Q: What does r²SCAN give for Ti2Pt2SnGe in Pm, no. 6?
A: The formation energy from the elements is -0.94 eV atom⁻¹.